DFT results

At the DFT-HSE06 level, wurtzite HgTe [P63mc] shows a unit cell volume (Z = 2) of 141.9 Å³ and a volume per atom of 35.47 Å³. According to PET-OMAD-S (machine-learned potential), Ba2TiSnO6 [P4/mmm] has a unit cell volume of 133.0 Å³ and a number of formula units Z of 1. At the DFT-r2SCAN level, FeV3S6 [R-3] shows a unit cell volume (hexagonal axes, 30 atoms) of 517.5 Å³. At the r2SCAN+D4 level, ZnWO2Cl4 [Cm] shows a unit cell volume (Z = 2) of 356.3 Å³. At the DFT-r2SCAN level, Ag2CuAsO4 [I-4] shows a unit cell volume (16 atoms) of 224.0 Å³. At the SCAN+rVV10 level, Na4BrF3 [Pm-3m] shows a unit cell volume of 130.5 Å³, a number of atoms in the cell of 8 and a volume per atom of 16.31 Å³. At the DFT (LDA) level, SiC [Pmm2] shows a unit cell volume of 104.0 Å³, a number of atoms in the cell of 8 and a volume per atom of 13.01 Å³. According to r2SCAN+rVV10, GaBP2 [I-42d] has a unit cell volume of 245.8 Å³ and a number of formula units Z of 4. According to MACE-MPA-0 (machine-learned potential), LuPtAl [Pnma] has a unit cell volume of 227.9 Å³ and a number of formula units Z of 4. At the PET-OMat-S (machine-learned potential) level, AgSr2Br5 [C2/c] shows a unit cell volume of 993.2 Å³ and a number of formula units Z of 4. At the DFT-PBE level, ScTi4PdBi2 [I4/mcm] shows a unit cell volume of 632.3 Å³ and a number of formula units Z of 4. At the DFT-HSE06 level, HfFeNi4 [R3m] shows a unit cell volume (hexagonal axes, Z = 3) of 230.7 Å³ and a volume per atom of 12.82 Å³. According to r2SCAN+rVV10, CaCoSi2O6 [C2/c] has a unit cell volume of 437.6 Å³ and a number of atoms in the cell of 40. According to DFT-r2SCAN, BeCdHg2Te4 [I-4] has a unit cell volume of 506.7 Å³ and a number of atoms in the cell of 16. At the r2SCAN+rVV10 level, PdTiS2 [P4/mmm] shows a unit cell volume of 67.80 Å³ and a number of formula units Z of 1. At the DFT-PBEsol level, Ga5AlSb6 [P3m1] shows a unit cell volume of 343.2 Å³ and a number of formula units Z of 1.